DFT results

ordered In0.5Ga0.5Se0.875Te0.125 (No. 6), neutral oxygen at an interstitial site, 32-atom host supercell; r²SCAN+D3(BJ); computed largest E_g near the Fermi energy: 1.033 eV; computed gap between the highest occupied and lowest unoccupied levels: 1.033 eV
Li6 Se6 U1 (No. 166); r²SCAN+SOC; magnitude of the valence-band spin splitting: 0.00 meV; valence-band spin-splitting constant: 0.00 eV Å; conduction band spin-splitting energy: 0.00 meV; conduction-band spin-splitting constant α: 0.00 eV Å